Computed values

A substitutional Pd impurity at the Nb site (site 2 of 2) in niobium diselenide (No. 194) (1 in 16) was studied in rVV10, where its D(E) averaged from about 0.4 eV below to about 0.4 eV above EF equals 0.556 states/eV per atom.
A substitutional Hg impurity at the Al site in Mg6ZnAl (No. 187) (1 in 6) was studied in optPBE-vdW, where its D(E) averaged from about 0.4 eV below to about 0.4 eV above EF equals 0.365 states/eV per atom.
WTi3C4 (No. 139) was studied in r²SCAN+SOC, where its D(E) averaged from about 0.4 eV below to about 0.4 eV above EF equals 0.283 states/eV per atom.
ordered WTiS3.5Se0.5 (No. 156) (+1.5% biaxial strain in the (0001) plane) was studied in OFR2, where its D(E) averaged from about 0.4 eV below to about 0.4 eV above EF equals 0.284 states/eV per atom.
Within r²SCAN, Ti3Ni3InGa2 (Amm2) is found to have a D(E) averaged from about 0.4 eV below to about 0.4 eV above EF of 0.582 states/eV per atom, a highest Γ-point phonon frequency of the simulation cell of 279.5 cm⁻¹ and an energy of mixing ΔE_mix (reference states: TiNiGa and TiNiIn, both in space group P-62m) of 3.657 meV atom⁻¹.
MnIr4CuGa2 (No. 123) was studied in GAM, where its D(E) averaged from about 0.4 eV below to about 0.4 eV above EF equals 0.678 states/eV per atom and its highest spin moment of any atom equals 3.698 μ_B.
Within OFR2, Ti4Co7Ni (P2/m) is found to have a D(E) averaged from about 0.4 eV below to about 0.4 eV above EF of 1.356 states/eV per atom.
A substitutional Ag impurity at the Mo site in molybdenum diphosphide (No. 36) (25% Ag) was studied in v2-sregTM, where its D(E) averaged from about 0.4 eV below to about 0.4 eV above EF equals 0.321 states/eV per atom.
Within TASK, Ce substituting for V in VRh3 (Pm-3m) (1 in 8) is found to have a D(E) averaged from about 0.4 eV below to about 0.4 eV above EF of 0.695 states/eV per atom.
Within r²SCAN, CrAu5 (No. 12) (-1% uniaxial strain along [001]) is found to have a D(E) averaged from about 0.4 eV below to about 0.4 eV above EF of 0.344 states/eV per atom and a highest spin moment of any atom of 3.889 μ_B.
Sb substituting for Sn in SnSi6C (P3m1) (1 in 4) was studied in GFN1-xTB (tight binding), where its D(E) averaged from about 0.4 eV below to about 0.4 eV above EF equals 0.294 states/eV per atom.
Sb substituting for Nb (site 1 of 3) in Nb2SSe3 (P-6m2) (1 in 12) was studied in GFN1-xTB (tight binding) (remark: doubtful: it relaxed to a cell whose proportions differ from the given one's by over 8%), where its D(E) averaged from about 0.4 eV below to about 0.4 eV above EF equals 1.013 states/eV per atom.
Within r²SCAN, a substitutional Cu impurity at the Pt site in Cu3Au-type PtNi3 (1 in 8) (remark: doubtful: the cells may be in different spin or electronic states, so their differences needn't come from the stated change) is found to have a D(E) averaged from about 0.4 eV below to about 0.4 eV above EF of 1.043 states/eV per atom, a spin polarisation of the electronic states near the Fermi level of -68.59 %, a total spin magnetic moment of the cell of 21.94 μ_B and a highest spin moment of any atom of 0.862 μ_B.
Within r²SCAN, a substitutional Sr impurity at the La site in BaLaO (No. 129) (1 in 8) is found to have a D(E) averaged from about 0.4 eV below to about 0.4 eV above EF of 1.008 states/eV per atom.
Within r²SCAN, LiLaAu2Zn2 (No. 12) is found to have a D(E) averaged from about 0.4 eV below to about 0.4 eV above EF of 0.503 states/eV per atom, a G_VRH of 20.43 GPa, a polycrystalline Young's modulus (Hill) of 56.41 GPa, a VRH Poisson's ratio of 0.381, an aggregate compressional wave velocity VP of 3.364 km s⁻¹ and a shear sound speed (polycrystalline) of 1.477 km s⁻¹.
ZrVTe4 (No. 164) (2 + 2 superlattice) was studied in DFT-LDA, where its D(E) averaged from about 0.4 eV below to about 0.4 eV above EF equals 0.658 states/eV per atom, its spin polarisation of the electronic states near the Fermi level equals 48.38 % and its highest spin moment of any atom equals 1.288 μ_B.